Simulation summary

Sc2Mn2CoGa (C2/m) | r2SCAN | mean atomic volume 16.2 Å3/atom
Co4ZnGe6 (I-42m) | r2SCAN | elastic constant C11 259 GPa | elastic constant C12 87.1 GPa | elastic constant C13 85.0 GPa | elastic constant C33 272 GPa | elastic constant C44 82.6 GPa | elastic constant C66 45.0 GPa
Hf4Ru3Zn (Pmmm) | r2SCAN | ε′(633 nm) 2.0 | imaginary part of the dielectric function at 633 nm 29
Mn2AlGe (I4mm) | r2SCAN (remark: doubtful: the cells may be in different spin or electronic states, so their differences needn't come from the stated change) | electronic density of states near the Fermi level (within about 0.2 eV) 0.588 states/eV per atom | ⟨v_F⟩ 2.093 10⁵ m/s
La8RuAg2C (P-1) | r2SCAN | plasma energy ħω_p 1.77 eV | √⟨v_F²⟩ 2.04 ×10⁵ m/s | electrical resistivity times electron MFP 34.5 ×10⁻¹⁶ Ω m² | minimum plasma frequency 1.61 eV | max. plasma freq. 1.92 eV | resistivity × MFP along the best axis 30.1 ×10⁻¹⁶ Ω m²
ThSe3 (P21/m) | GW (G0W0 from r2SCAN) | theoretical smallest direct band-gap energy E_g,dir 2.56 eV | spectral weight of the quasiparticle peak at the VBM 0.77 | Z factor at the conduction band edge 0.79 | theoretical electronic band gap E_g with SOC included 2.52 eV | theoretical spin-orbit-corrected direct band-gap energy 2.52 eV
wurtzite GaN, Bi_Ga center | DD-RSH-CAM (remark: further charges may be stable) | ZPL (h⁺ capture at q = +1) 1.85 eV | Franck–Condon shift for hole capture at charge +1 0.64 eV | average phonon energy ⟨ħω⟩ for hole trapping at a defect of charge +1 71 meV | HR factor S, lower limit (h⁺ capture, charge state +1) 9.1 | classical barrier height E_b for nonradiative h⁺ capture at q = +1 0.57 eV | PL band maximum ħω_max for radiative capture of a VBM hole in charge state +1 1.21 eV
Ti3IrC (Imma) | r2SCAN | reflectance at 450 nm 44 % | reflectance at 550 nm 47 % | reflectance at 633 nm 49 % | reflectance at 650 nm 48 %